Simulation summary

Y2CoRhZn in Imm2 / r²SCAN / modulus of elasticity in shear: 33.7 GPa / E: 90.4 GPa / transverse contraction ratio: 0.34 / density ρ: 6.99 g cm⁻³ / bulk modulus of elasticity: 94.8 GPa / universal anisotropy index (5G_V/G_R + K_V/K_R − 6): 0.36
triclinic TiV₅P₆O₂₄ in #1 / r2SCAN+U / atomic volume: 12.0 Å³/atom
monoclinic RbH₂PO₄·H₂O in #14 / r²SCAN / energy above hull (E_hull): 5 meV per atom / cohesive energy of the solid: 4.22 eV per atom / density ρ: 2.62 g cm⁻³
rhombohedral FeLiK₃H₆ in #167 / r2SCAN+rVV10 / modulus of elasticity in shear: 21 GPa / E: 51 GPa
tetragonal Ga₂CdGeAs₄ in #82 / r2SCAN+rVV10 / formation energy from the elements: -0.26 eV per atom
CuAu-ordered InGaP2 in P-4m2, (100) surface, ending in InP over GaP, from the bulk band edges / r²SCAN / surface electron affinity: 3.83 eV
monoclinic La₄COS₂ in #10 / r²SCAN / 2p-projected electron count per O site in the occupied bands: 4.8 / barycentre of the filled part of the O 2p band referenced to the Fermi energy: -4.70 eV / 3p-projected electron count per S site in the occupied bands: 4.5 / barycentre of the filled part of the S 3p band referenced to the Fermi energy: -4.21 eV
tetragonal Ag₅Y₄Ca in #123 / r²SCAN / average partial charge on calcium by Bader partitioning: 1.33 e / average partial charge on yttrium by Bader partitioning: 1.60 e / average partial charge on silver by Bader partitioning: -1.54 e
rhombohedral Mn₅Sr₆O₁₅ in #155 / r2SCAN+U / C11: 186 GPa / C12: 68.7 GPa / C13: 53.7 GPa / C33: 286 GPa / C44: 37.8 GPa / C14: -4.4 GPa
monoclinic C₁₂H₁₁Br₂CuN₃ in #4 / HSE / calculated energy band gap: 2.71 eV
monoclinic Zn₁₃Co in #12 / HSE / calculated energy band gap: 0.00 eV
orthorhombic HgMg₃S₄ in #31, H interstitial defect (Hᵢ) / DD-RSH-CAM / (+/-) transition level above the valence band: 3.18 eV / (+/-) transition level below the conduction band: 0.88 eV
SrCa2Te3 in Immm, Sr vacancy / r2SCAN+rVV10 with HSE06 band edges / (-/2-) double acceptor level above the valence band: 0.46 eV / (-/2-) double acceptor level below the conduction band: 1.87 eV
tetragonal Zn₂BaP₂ in #139 / r²SCAN / high-frequency dielectric constant: 10.7 / vibrational part of the static dielectric constant: 19.2 / index of refraction: 3.26 / birefringence Δn: 0.267 / reflectivity below the band gap: 0.282 / electronic polarizability α_e: 19.4 Å³ per formula unit
cubic SnHfBa₂O₆ in #225 / HSE / calculated energy band gap: 5.83 eV
tetragonal PdCaN in #131 / r²SCAN / C11: 285 GPa / C12: 85.1 GPa / C13: 46.2 GPa / C33: 117 GPa / C44: 32.8 GPa / C66: 27.5 GPa
SrPd₅ (101̄0) [P6/mmm]/Sr₄As₂O (110) [I4/mmm] stack / r2SCAN+rVV10 with HSE06 band edges (remark: this method failed a lab check: a barrier's change between two metals on one substrate) / n-type Schottky barrier: 1.11 eV / p-type Schottky barrier: 0.63 eV
rhombohedral InMnCs₂Cl₆ in #166 / r2SCAN+U+rVV10 / average atomic basin volume of cesium from Bader analysis: 38.0 Å^3 / average atomic basin volume of manganese from Bader analysis: 11.5 Å^3 / average atomic basin volume of indium from Bader analysis: 19.8 Å^3 / average atomic basin volume of chlorine from Bader analysis: 31.1 Å^3
TiP2S8 in P-4n2, at 600 K / r2SCAN+rVV10 / lattice thermal conductivity along the a axis within a single 100 nm grain: 0.90 W/m·K / lattice thermal conductivity κ_L of an individual 100 nm crystallite along the b axis: 0.90 W/m·K / lattice thermal conductivity κ_L of an individual 100 nm crystallite along the c axis: 0.46 W/m·K
cubic Au₃Tb₃Sb₄ in #220 / r2SCAN shifted to the HSE06 gap / linear absorption coefficient (direct transitions, 589 nm): 79 per μm / theoretical maximum power conversion efficiency of a 0.5 μm thick solar cell from direct absorption: 23.2 %
Y2PS in P4/mmm / r²SCAN / reflectivity at 450 nm: 21 % / reflectivity at 550 nm: 16 % / reflectivity at 633 nm: 9 % / reflectivity at 650 nm: 10 %
rhombohedral BiRbTeSe in #160 / r2SCAN+rVV10 / energy above hull (E_hull): 23 meV per atom / cohesive energy of the solid: 2.94 eV per atom / density ρ: 5.95 g cm⁻³ / energy of formation including the spin-orbit interaction: -0.729 eV per atom
Cd₃Mo electrode on ZrO₂ / r²SCAN (remark: a learned potential made the glass) / work function of the separated electrode: 3.884 eV / unrelaxed work of adhesion: 0.728 J m⁻²
hexagonal Mg₂SbN in #194 / r²SCAN / phonon free energy F_ph(50 K): 52 meV per atom / phonon free energy F_ph(100 K): 49 meV per atom / phonon free energy F_ph(200 K): 34 meV per atom / phonon free energy F_ph(298 K): 11 meV per atom / phonon free energy F_ph(600 K): -99 meV per atom / phonon free energy F_ph(1000 K): -301 meV per atom